monoclinic Bi₂Sb₂STe₅ [Cm, monoclinic]; DFT (PBEsol); cell volume: 627.3 Å³; number of formula units Z: 2; volume per atom: 31.37 Å³
orthorhombic ZnSr₂SiS₅ [Pbca, orthorhombic]; DFT (r2SCAN); cell volume (72 atoms): 1669 Å³
monoclinic Bi₅Ga₃ [C2/m, monoclinic]; r2SCAN+rVV10; cell volume (160 atoms): 4693 Å³; volume per atom: 29.33 Å³
Sc8AlInN10 [R-3m]; PET-OMAD-S (machine-learned potential); cell volume (hexagonal axes): 659.9 Å³; number of atoms in the cell: 60
trigonal Ge₃Te₂Se [P-3m1, trigonal]; r2SCAN+rVV10; cell volume: 147.5 Å³; number of formula units Z: 1
monoclinic NbNO₂F₆ [C2/m, monoclinic]; PET-OMAD-S+D3(BJ) (machine-learned potential); cell volume: 296.3 Å³; number of atoms in the cell: 20
trigonal Al₈BC₆N [P3m1, trigonal]; r2SCAN+rVV10; cell volume (Z = 1): 179.4 Å³
NaTaN2 [R-3m]; r2SCAN+rVV10; cell volume (hexagonal axes, Z = 3): 141.2 Å³